Simulation summary

Ag₂HgGeTeS₃ (space group No. 1), gap: own, wavelength: 2000, thickness: 500
functional: r²SCAN
calculated blueshift of the optical absorption onset from the electronic band gap: 0.09 eV
calculated Kane parameter Ep for the transition across the lowest direct bandgap: 2.21 eV
index of refraction n for 2000 nm light: 2.83
birefringence at a wavelength of 2000 nm: 0.185